DFT results

1. Ba-Au-Ga compound BaAuGa11 (space group C2/m): r²SCAN 400–700 nm absorption cross section per volume of a sphere in water in the small-particle limit 6.1 μm²/μm³, 700–1350 nm absorption cross section per volume of a sphere in water in the small-particle limit 1.7 μm²/μm³
2. calcium palladium nitride Ca2PdN (space group Cmcm): r²SCAN 400–700 nm absorption cross section per volume of a sphere in water in the small-particle limit 22 μm²/μm³, 700–1350 nm absorption cross section per volume of a sphere in water in the small-particle limit 9.1 μm²/μm³